HISS predicts that Al₂GaB₂P₅ (Cm) has an estimated Vickers hardness (empirical correlation) of 12.51 GPa, a vL (polycrystal) of 8.633 km/s, a transverse acoustic velocity vT in polycrystalline form of 5.212 km/s and a Debye temperature (elastic) of 676.0 K.